Calculations on NaLaI₄ (Pmc2₁) with DFT-LDA yield a unit cell volume (12 atoms) of 441.0 Å³.
With MS2, we obtain for K₃SbS₃ (potassium trithioantimonate(III)) (R3m) a unit cell volume (hexagonal axes, Z = 3) of 643.4 Å³.
With r2SCAN meta-GGA, we obtain for BaIn4O7 (Pmmn) a unit cell volume (24 atoms) of 385.0 Å³.
With DFT (PBE), we obtain for Ge2STe (Cm) a unit cell volume of 401.8 Å³ and a number of formula units Z of 4.